Within r²SCAN, LiThTeF3 (P-6m2) is found to have a unit-cell volume of 108.4 Å³ and a number of formula units Z of 1.

tetragonal WNbO4 (P-421m) was studied in CHGNet 0.3.0 (machine-learned potential) (remark: doubtful: it relaxed to a cell whose proportions differ from the given one's by over 8%), where its unit-cell volume equals 150.9 Å³ and its number of formula units Z equals 2.

Within GGA-PBE, hexagonal WN (P63mc) is found to have a unit-cell volume (Z = 2) of 47.43 Å³.

monoclinic AuAg2S2 (C2/m) was studied in PET-OMat-S (machine-learned potential) (remark: doubtful: it relaxed to a cell whose proportions differ from the given one's by over 8%), where its unit-cell volume (Z = 4) equals 468.4 Å³.